Computed values

## amorphous SiO2/largely crystalline HfO2 with an oxide layer of 75% La and 25% Zr
r2SCAN with HSE06's opening results
remark: a learned potential made the glass
theoretical slab gap: 4.974 eV

## amorphous-SiO2/mostly crystalline HfO2 interface with an oxide layer of B and La in a 50:50 ratio
r2SCAN with HSE06's opening results
remark: a learned potential made the glass
theoretical slab gap: 5.016 eV

## amorphous-SiO2/mostly crystalline HfO2 interface with an oxide layer of Mg and Po in a 50:50 ratio at a dose of 10.9×10¹⁴ cations per cm²
r2SCAN with HSE06's opening results
remark: a learned potential made the glass; this method failed its lab check
theoretical slab gap: 3.761 eV